Computed values

Cu2AuGe4 (C2/m, monoclinic) by DFT-r2SCAN → interband ε2 at 0.5 eV 72, interband ε2 at 0.75 eV 53, interband ε2 at 1 eV 47, interband ε2 at 1.25 eV 43, interband ε2 at 1.5 eV 32, interband ε2 at 2 eV 27
Y4PdSe3 (Cmmm, orthorhombic) by DFT-r2SCAN → interband ε2 at 3 eV 4.9, interband ε2 at 5 eV 7.3
Nb14RhPd (Cmmm, orthorhombic) by DFT-r2SCAN → interband ε2 at 3 eV 18, interband ε2 at 5 eV 16
In3Te4 (P-43m) by r²SCAN+rVV10 → interband ε2 at 3 eV 11, interband ε2 at 5 eV 10
Sr2Rh12P7 (P-3) by DFT-r2SCAN → interband ε2 at 3 eV 13, interband ε2 at 5 eV 6.4
Ta2RuAu (I4/mmm) by DFT-r2SCAN → interband ε2 at 3 eV 16, interband ε2 at 5 eV 9.3
Sc2Ni9Al (P4/mmm, tetragonal) by DFT-r2SCAN → interband ε2 at 0.5 eV 47, interband ε2 at 0.75 eV 40, interband ε2 at 1 eV 36, interband ε2 at 1.25 eV 35, interband ε2 at 1.5 eV 37, interband ε2 at 2 eV 31
SrSc2Pt3 (P4/mmm, tetragonal) by DFT-r2SCAN → interband ε2 at 3 eV 4.8, interband ε2 at 5 eV 9.9